Computed values

CsAc2F7 in Cmmm | r²SCAN | electron effective mass m*: 0.57 m_e
Fr2CdH4 in I4/mmm | PBEsol | electron effective mass m*: 0.28 m_e
MgCu2SiS2Se2 in Fmm2 | optPBE-vdW | electron effective mass m*: 0.18 m_e
SrOsTeO6 in P312 | r²SCAN | electron effective mass m*: 5.30 m_e
Nb2Ir2InBi in I-42d | r²SCAN | electron effective mass m*: 0.34 m_e
CaZnO2 in Cmcm | r²SCAN | electron effective mass m*: 0.37 m_e
KScSe4 in P4/nbm | r2SCAN+rVV10 | electron effective mass m*: 0.66 m_e
K2WBr2Cl4 in I4/m | r2SCAN+U+rVV10 | electron effective mass m*: 2.20 m_e
Rb2Nd2US6 in C2/m | r2SCAN+rVV10 | electron effective mass m*: 3.60 m_e
K3Ni2AsO6 in C2/m | r2SCAN+U | electron effective mass m*: 0.47 m_e
Rb2PdH6 in Fm-3m, +1% biaxial strain in the (001) plane | MGGAC (remark: doubtful) | electron effective mass m*: 0.72 m_e
MgSe in R-3m | r2SCAN+rVV10 | electron effective mass m*: 0.26 m_e